## In2Cu3 (R-3m)
r2SCAN results
conventional cell volume (hexagonal axes, 15 atoms): 254.8 Å³
volume per atom: 16.99 Å³